DFT results

HSE gives K₂CuCoH₆ (P3̄m1) a unit cell volume (Z = 1) of 128.8 Å³.